{"formula": "RbOsIrP2", "sg": "I-4m2", "xc": "DFT (r2SCAN)", "mean Bader basin volume V_Bader of Rb [Å^3]": 26.3, "mean Bader basin volume V_Bader of Os [Å^3]": 19.1, "mean Bader basin volume V_Bader of Ir [Å^3]": 19.9, "mean Bader basin volume V_Bader of P [Å^3]": 21.1}